Simulation summary

BaMgAu4Sn2 (R-3m); r²SCAN; volume of the conventional unit cell (hexagonal axes, Z = 3) 565.2 Å³
CaLaAuSn (F-43m); r²SCAN; volume of the conventional unit cell (Z = 4) 445.3 Å³